Calculated properties

antimony(0001)/1L-phosphorene by r2SCAN+rVV10 with HSE06 band edges (remark: this method failed a lab check: a barrier's change between two contacts, against spectra) -> electron barrier 0.551 eV, hole barrier 0.966 eV